crystal	space group	theory	unit cell volume (12 atoms) [Å³]
ZrPtNi2Pd2	Imm2	SevenNet-l3i5 (machine-learned potential)	180.4